Calculated properties

| Compound | Symmetry | System | Method | Result | experiment |
|---|---|---|---|---|---|
| WGdRaKO6 | F-43m | - | r2SCAN with spin–orbit coupling | Gd orbital magnetic moment (spin quantization axis along a) 0.011 μB | - |
| Os | P6_3/mmc | - | HSE06 | incompressibility 457 GPa | bulk modulus = 375 GPa (hcp, 298 K, adiabatic) |
| AlGeO3 | P-31m | aluminum vacancy | r2SCAN with HSE06 band edges | N_unpaired (q = -2) 1; N_unpaired (q = -3) 0.00 | - |
| TlAl2Ir3Mn3Ta3 | Imm2 | -2.25% biaxial strain in the (001) plane | PBEsol | softest optical mode frequency at q = 0 (negative if unstable) 96.93 cm-1 | - |